First-principles data

When Sn4Lu3EuLi4 [P63mc, hexagonal] is calculated with PBE+U (remark: another spin order may be lower), the magnetic moment per formula unit is 7.12 μB.
When ReW2BaN6 [Amm2, orthorhombic] is calculated with r²SCAN, the magnetic moment per formula unit is 0.00 μB.
We ran GGA-PBE on Cd2Pt2MnCr [Pm, monoclinic] and found that its magnetic moment per formula unit is 0.00 μB.
When InTi [Pnma, orthorhombic] is calculated with r²SCAN, the magnetic moment per formula unit is 0.00 μB.
We ran r2SCAN+rVV10 on HfZn3PN5 [P21, monoclinic] and found that its total spin moment is 0.00 μB per formula unit.
When Gd2La4O9 [C2/m, monoclinic] is calculated with HSE (remark: the magnetic order is undecided), the total magnetic moment per formula unit is 0.00 μB.
We ran MS1 on CdCuF5 [C2/m, monoclinic] (remark: another spin order may be lower) and found that its magnetic moment is 1.93 μB per formula unit.
We ran r²SCAN on GaAg3Ca2 [Cm, monoclinic] and found that its total magnetic moment per formula unit is 0.00 μB.